Calculated properties

Within r2SCAN+rVV10, NiHfCl6 (space group P-31c) is found to have a unit cell volume of 381.1 Å³ and a number of formula units Z of 2.

Within HSE06 hybrid DFT, NaZn2AlSe3S (space group Cm) is found to have a volume of the unit cell of 381.9 Å³ and a number of formula units Z of 2.

In2GaAl2As5 (space group R3m) was studied in MACE-MPA-0 (machine-learned potential), where its unit-cell volume (hexagonal axes) equals 773.8 Å³ and its number of formula units Z equals 3.

Fe2CoNi (space group P-6m2) was studied in PET-OMat-S (machine-learned potential), where its unit cell volume (4 atoms) equals 40.78 Å³.

YHf2N3 (space group I4/mmm) was studied in rev-vdW-DF2, where its cell volume V equals 148.3 Å³, its number of atoms in the cell equals 12 and its volume per atom equals 12.35 Å³.

Within DFT (PBE), GeSi2O6 (space group C2) is found to have a unit cell volume (18 atoms) of 239.6 Å³.

Within DFT (PBEsol), CrNi5 (space group F-43m) (remark: not the ground state) is found to have a volume of the unit cell of 263.7 Å³ and a number of formula units Z of 4.

Within r2SCAN+D3(BJ), AgSnSb (space group F-43m) is found to have a unit-cell volume of 309.2 Å³, a number of atoms in the cell of 12 and a volume per atom of 25.77 Å³.

Within MACE-MPA-0 (machine-learned potential), PbWO5 (space group Amm2) is found to have a unit cell volume (Z = 2) of 220.4 Å³ and a volume per atom of 15.74 Å³.

ZrSi5N8 (space group F-43m) was studied in DFT (PBEsol), where its cell volume V (Z = 4) equals 514.2 Å³.

Ti5Rh6Ge (space group P2/m) was studied in r2SCAN meta-GGA, where its unit cell volume (Z = 1) equals 174.1 Å³.

Within HSE06 hybrid DFT, Ba3AsP2 (space group P-62m) is found to have a cell volume (12 atoms) of 412.0 Å³ and a volume per atom of 34.33 Å³.

Within DFT (PBE), LiAuCl2 (space group R-3m) is found to have a volume of the unit cell (hexagonal axes, 12 atoms) of 240.0 Å³.

Within DFT-LDA, SnGe12Si3 (space group Pm) is found to have a unit cell volume (16 atoms) of 351.8 Å³.

Na2TiO3 (space group Cmc2_1) was studied in r2SCANh, where its volume of the conventional unit cell equals 344.4 Å³ and its number of atoms in the cell equals 24.

Within r2SCAN meta-GGA, ScHf2Fe9 (space group R-3m) is found to have a unit cell volume (hexagonal axes) of 504.3 Å³ and a number of atoms in the cell of 36.

SiGe (space group P3m1) was studied in DFT (PBEsol), where its volume of the conventional unit cell equals 255.6 Å³ and its number of formula units Z equals 6.

FrK3I4 (space group Cmmm) was studied in r2SCAN+SOC, where its cell volume (16 atoms) equals 787.2 Å³.

Ta5Zn3 (space group I4/mcm) was studied in PET-MAD-S 1.6 (machine-learned potential), where its unit cell volume equals 521.4 Å³, its number of formula units Z equals 4 and its volume per atom equals 16.29 Å³.

BaNiPF (space group P4/nmm) was studied in PET-MAD-S 1.6 (machine-learned potential), where its conventional cell volume equals 150.1 Å³ and its number of atoms in the cell equals 8.

Within HSE06 hybrid DFT, monticellite (CaMgSiO4) (space group Pnma) is found to have a unit cell volume (28 atoms) of 341.3 Å³.

InMnVF6 (space group P312) was studied in r2SCAN meta-GGA, where its volume of the unit cell equals 148.4 Å³ and its number of atoms in the cell equals 9.

Within MACE-MPA-0 (machine-learned potential), Al3PtCu4 (space group P2/m) (remark: doubtful: it relaxed to a cell whose proportions differ from the given one's by over 8%) is found to have a unit cell volume of 107.6 Å³ and a number of formula units Z of 1.

Cu2ZrTeS2 (space group C2/m) was studied in r2SCAN meta-GGA, where its cell volume (24 atoms) equals 545.0 Å³ and its volume per atom equals 22.71 Å³.